crystal  space group  observed  functional  remark  result
LiNd4AuO8  Cmmm  -  r2SCAN  4f levels left out  energy above the convex hull 0.0 meV/atom; density 7.69 g/cm^3; ΔEf with SOC -2.913 eV/atom
RbTlClF  P3m1  -  r2SCAN+rVV10  -  energy above the convex hull 68 meV/atom; cohesive energy (E_coh) 3.36 eV/atom; density 5.42 g/cm^3; ΔEf with SOC -1.973 eV/atom
lead(II) sulfide  I4/mmm  PbS (Fm-3m): cohesive energy 574.2 kJ/mol (standard enthalpy of atomisation at 298 K), formation enthalpy -100 kJ/mol (298 K); PbS (galena, Fm-3m): density 7.597 g/cm³ (298 K)  r2SCAN+rVV10  -  energy above the convex hull 78 meV/atom; cohesive energy (E_coh) 3.68 eV/atom; density 6.98 g/cm^3; ΔEf with SOC -0.487 eV/atom
Rb2GdErS4  P-3m1  -  r2SCAN+rVV10  4f levels left out  energy above the convex hull 3 meV/atom; density 4.81 g/cm^3; net moment μ_net not counting the erbium 4f electrons 0.00 μB per formula unit
Rb5GdCr4O16  P2/m  -  r2SCAN  -  energy above the convex hull 0.0 meV/atom; cohesive energy (E_coh) 4.84 eV/atom; density 4.05 g/cm^3
Fr2PuCl6  P-3m1  -  r2SCAN+rVV10  -  energy above the convex hull 0.0 meV/atom; density 5.13 g/cm^3; ΔEf with SOC -2.344 eV/atom
thorium nitride chloride  P4/nmm  -  r2SCAN  -  energy above the convex hull 0.0 meV/atom; cohesive energy (E_coh) 6.45 eV/atom; density 7.98 g/cm^3; ΔEf with SOC -2.435 eV/atom
strontium orthogermanate  I4/mmm  -  r2SCAN  -  energy above the convex hull 75 meV/atom; cohesive energy (E_coh) 5.36 eV/atom; density 5.70 g/cm^3
SrRuSbO6  P312  -  r2SCAN  -  energy above the convex hull 22 meV/atom; cohesive energy (E_coh) 4.93 eV/atom; density 5.27 g/cm^3; ΔEf with SOC -1.847 eV/atom
CeEu2TaO6  P2_1/c  -  r2SCAN+U  -  energy above the convex hull 20 meV/atom; density 8.17 g/cm^3
Sr2SnGeTe4  P2/m  -  r2SCAN+rVV10  -  energy above the convex hull 102 meV/atom; cohesive energy (E_coh) 3.69 eV/atom; density 5.45 g/cm^3; ΔEf with SOC -0.996 eV/atom
Fr3Cu3As2  R-3m  -  r2SCAN+rVV10  -  energy above the convex hull 17 meV/atom; density 6.77 g/cm^3; ΔEf with SOC -0.320 eV/atom